First-principles data

With HSE06, we obtain for tetragonal intermetallic MgCu5Sn (P4/mmm) (on the lattice of MgPt5Sn) a calculated band gap Eg of 0.00 eV.
Calculations on BaLaAlO4 (I4mm) with vdW-DF-cx yield a heat of formation of -3.46 eV/atom.